Calculated properties

r²SCAN predicts that CaCl₆Ni in No. 148 has a unit-cell volume (hexagonal axes, Z = 3) of 552.1 Å³. MACE-MPA-0 (machine-learned potential) predicts that Au in I4/mmm has a cell volume V of 36.44 Å³ and a number of atoms in the cell of 2. PBE predicts that Br₂InLi in No. 123 has a unit cell volume (Z = 3) of 323.8 Å³ and a volume per atom of 26.98 Å³. HSE06 gives BaCoH₆Na in No. 216 a cell volume (36 atoms) of 432.2 Å³. vdW-DF-C09 predicts that copper(II) oxide in No. 129 (remark: doubtful: it relaxed to a cell whose proportions differ from the given one's by over 8%) has a unit cell volume (Z = 2) of 42.54 Å³. r²SCAN gives NaRh2O4 in Pnma a volume of the conventional unit cell of 292.9 Å³ and a number of atoms in the cell of 28. r²SCAN predicts that beta-MoB in Cmcm has a unit cell volume (8 atoms) of 82.40 Å³. r²SCAN predicts that BaCaSi in No. 62 has a cell volume (Z = 4) of 396.8 Å³. r2SCAN+rVV10 gives YTe3 in Cmcm a unit cell volume (Z = 4) of 479.8 Å³. r²SCAN predicts that F₆InNi in No. 148 has a unit-cell volume (hexagonal axes) of 306.5 Å³ and a number of formula units Z of 3. PBEsol gives AlInLa₆Zn₄ in No. 139 a unit cell volume (24 atoms) of 624.6 Å³. LDA gives Cu₂Si₄TiZr in No. 99 a cell volume of 111.7 Å³, a number of formula units Z of 1 and a volume per atom of 13.96 Å³. r²SCAN gives Al₉Ca₂Pt₃ in No. 63 a unit cell volume of 948.1 Å³ and a number of formula units Z of 4. r²SCAN gives Cs3OsO4 in I4/mmm a unit cell volume of 370.7 Å³ and a number of atoms in the cell of 16. r²SCAN predicts that Cd₂SSeTeZn in No. 5 has a unit cell volume (Z = 4) of 659.5 Å³. PBEsol predicts that CoPd₅Te₄ in No. 5 has a unit cell volume (Z = 2) of 400.6 Å³.